Calculated properties

With band alignment in G0W0 (on r2SCAN's bands), we obtain for the (111) Tm4Zr3O12 surface (P-1, no. 2) (remark: 4f levels left out) a G0W0 ionization potential of the most stable surface of 7.98 eV and an electron affinity χ of the lowest-energy surface from G_0W_0 of 1.48 eV.
With band alignment in G0W0 (on r2SCAN's bands), we obtain for the (010) surface of BaAlON (Cmce) a G0W0 ionization potential of the most stable surface of 2.54 eV and a surface G0W0 electron affinity of -1.06 eV.
Calculations on the (100) HgIn2O4 surface (Fd-3m, no. 227) with band alignment in G0W0 (on r2SCAN's bands) yield a G0W0 ionization potential of the most stable surface of 7.25 eV and a surface G0W0 electron affinity of 5.51 eV.
Calculations on the (001) surface of Cs2Rb2BaSrTh2O8 (C2/m) with G₀W₀@r2SCAN, with the vacuum from r2SCAN (remark: about 1.7 eV more on a face of like energy) yield a G0W0 ionization potential of the most stable surface of 2.65 eV and a surface G0W0 electron affinity of -1.91 eV.